Crystal	Symmetry	System	Theory	Result
C₁₀H₁₁NO₈Zn	P2₁	-	r2SCAN+rVV10	magnitude of the Zn quadrupole coupling constant 12.3 MHz; highest pure quadrupole resonance frequency of zinc 3.50 MHz
TiRh	P4/mmm	-	MS2	local spin moment on Ti 0.00 Bohr magnetons
LaV₂Si₂C	P4/mmm	point defect v_C⁰, pure-element reservoirs, 24-atom supercell	r2SCAN meta-GGA	defect formation enthalpy ΔH_f 1.14 eV
TiCoIrGa	F4̄3m	-	r2SCAN meta-GGA	⟨μ_spin(Co)⟩ including induced moments 1.17 Bohr magnetons